formula & space group & theory & result \\
\hline
CuPbSe$_3$Y & Cmcm, orthorhombic & DFT (r2SCAN) & electron DOS effective mass 2.3 m0; 300 K effective density of conduction-band states N$_C$ 8.7e+19 cm^-3; energy separation to the next conduction band 0.19 eV; hole mass 1.0 m0; hole density-of-states effective mass 1.5 m0; N$_v$ at 300 K 4.8e+19 cm^-3 \\
C$_{13}$H$_{17}$FO$_3$S & P2$_1$, monoclinic & r2SCAN+rVV10 & principal EFG component V$_{zz}$ at the S site 7.18 ×10²¹ V/m²; asymmetry parameter of the electric field gradient at S 0.04; abs(C$_Q$) for S 12.1 MHz; frequency of the uppermost S NQR line 6.03 MHz; principal EFG component V$_{zz}$ at the F site 27.6 ×10²¹ V/m²; asymmetry parameter of the electric field gradient at F 0.01 \\